DFT results

| crystal | symmetry | theory | remark | result |
|---|---|---|---|---|
| MnPa₆Cl₁₅ | Fmm2 | r²SCAN+U+rVV10 shifted to the HSE06 gap | - | calculated onset above band gap 0.14 eV; onset of direct absorption at 10 per μm 0.94 eV; direct absorption at 589 nm 9.4 per μm; efficiency of an ideal solar cell 0.5 μm thick by direct absorption 23.5 % |
| RuHBr₄ | C2/c | r²SCAN+rVV10 shifted to the HSE06 gap | - | calculated onset above band gap 0.06 eV; onset of direct absorption at 10 per μm 1.93 eV; efficiency of an ideal solar cell 0.5 μm thick by direct absorption 21.6 % |
| MnTiS₄ | C2/m | r²SCAN+rVV10 shifted to the HSE06 gap | - | calculated onset above band gap 0.72 eV; onset of direct absorption at 10 per μm 1.23 eV; direct absorption at 589 nm 28 per μm; efficiency of an ideal solar cell 0.5 μm thick by direct absorption 3.6 % |
| Ag(O₂)F | Cmcm | r²SCAN+rVV10 shifted to the HSE06 gap | - | calculated onset above band gap 0.06 eV; onset of direct absorption at 10 per μm 2.42 eV; direct absorption at 589 nm 0.00 per μm; efficiency of an ideal solar cell 0.5 μm thick by direct absorption 14.6 % |
| Y₂Te₂S | Ibam | r²SCAN+rVV10 shifted to the HSE06 gap | - | calculated onset above band gap 1.33 eV; onset of direct absorption at 10 per μm 2.74 eV; direct absorption at 589 nm 4.2 per μm; efficiency of an ideal solar cell 0.5 μm thick by direct absorption 4.1 % |
| Mn₇V₅O₁₆ | P2₁/c | r²SCAN+U shifted to the HSE06 gap | - | calculated onset above band gap 0.04 eV; onset of direct absorption at 10 per μm 2.02 eV; direct absorption at 589 nm 13 per μm; efficiency of an ideal solar cell 0.5 μm thick by direct absorption 27.2 % |
| α-Zn₃P₂ | - | r²SCAN shifted to the HSE06 gap | - | calculated onset above band gap 0.87 eV; onset of direct absorption at 10 per μm 2.57 eV; direct absorption at 589 nm 1.2 per μm; efficiency of an ideal solar cell 0.5 μm thick by direct absorption 12.3 % |
| Pr2ThS5 | Pnma | r²SCAN shifted to the HSE06 gap | 4f levels left out | calculated onset above band gap 0.54 eV; onset of direct absorption at 10 per μm 3.64 eV; direct absorption at 589 nm 0.00 per μm; efficiency of an ideal solar cell 0.5 μm thick by direct absorption 9.0 % |
| Cr3TeO8 | P63mc | r²SCAN+U shifted to the HSE06 gap | - | calculated onset above band gap 0.18 eV; onset of direct absorption at 10 per μm 1.56 eV; direct absorption at 589 nm 22 per μm; efficiency of an ideal solar cell 0.5 μm thick by direct absorption 23.9 % |
| InPuSnBr₆ | P3̄1c | r²SCAN+rVV10 shifted to the HSE06 gap | - | calculated onset above band gap 0.38 eV; onset of direct absorption at 10 per μm 4.50 eV; direct absorption at 589 nm 0.00 per μm; efficiency of an ideal solar cell 0.5 μm thick by direct absorption 7.1 % |
| ZnPbP14 | Pnma | r²SCAN shifted to the HSE06 gap | - | calculated onset above band gap 0.33 eV; onset of direct absorption at 10 per μm 2.68 eV; direct absorption at 589 nm 0.23 per μm; efficiency of an ideal solar cell 0.5 μm thick by direct absorption 15.7 % |
| CsNaTcO₄ | I4̄ | r²SCAN+rVV10 shifted to the HSE06 gap | - | calculated onset above band gap 0.01 eV; onset of direct absorption at 10 per μm 5.33 eV; direct absorption at 589 nm 3.9 per μm; efficiency of an ideal solar cell 0.5 μm thick by direct absorption 6.3 % |
| In₂CrCl₂F₂ | P1̄ | r²SCAN+U+rVV10 shifted to the HSE06 gap | - | calculated onset above band gap 0.17 eV; onset of direct absorption at 10 per μm 3.88 eV; direct absorption at 589 nm 0.00 per μm; efficiency of an ideal solar cell 0.5 μm thick by direct absorption 9.1 % |
| WCr₂Si₆ | C222 | r²SCAN shifted to the HSE06 gap | - | calculated onset above band gap 0.42 eV; onset of direct absorption at 10 per μm 1.75 eV; direct absorption at 589 nm 21 per μm; efficiency of an ideal solar cell 0.5 μm thick by direct absorption 22.1 % |
| SnVF₄ | Cmmm | r²SCAN+U shifted to the HSE06 gap | - | calculated onset above band gap 0.39 eV; onset of direct absorption at 10 per μm 4.06 eV; direct absorption at 589 nm 0.00 per μm; efficiency of an ideal solar cell 0.5 μm thick by direct absorption 11.7 % |
| AgCd2InS4 | Cm | r²SCAN+rVV10 shifted to the HSE06 gap | - | calculated onset above band gap 0.12 eV; onset of direct absorption at 10 per μm 3.72 eV; direct absorption at 589 nm 4.9 per μm; efficiency of an ideal solar cell 0.5 μm thick by direct absorption 29.1 % |
| Bi₂Cu₂ZrO₄Se₂ | I4/mmm | r²SCAN shifted to the HSE06 gap with spin–orbit coupling | - | calculated onset above band gap 0.30 eV; onset of direct absorption at 10 per μm 1.77 eV; direct absorption at 589 nm 30 per μm; efficiency of an ideal solar cell 0.5 μm thick by direct absorption 21.9 % |
| Na₄ZnPd₃O₈ | C2/m | r²SCAN shifted to the HSE06 gap | - | calculated onset above band gap 0.52 eV; onset of direct absorption at 10 per μm 2.75 eV; direct absorption at 589 nm 0.00 per μm; efficiency of an ideal solar cell 0.5 μm thick by direct absorption 14.0 % |